When SnAlPtIrHf₂Li₂ in R3m, #160 (temperature: 300, doping: 20) is calculated with r2SCAN, the complexity factor N_v*K* at an electron doping level of 10²⁰ cm⁻³ and T = 300 K is 4.2, the thermoelectric power factor (PF) anisotropy ratio, best/worst axis, with electron doping optimized for the best axis (T = 300 K) is 2.9, the p-type Fermi surface complexity factor N_v*K* at 10²⁰ cm⁻³ and 300 K is 9.1 and the p-type power factor anisotropy at 300 K (best-axis peak over worst-axis value at the same doping) is 1.2.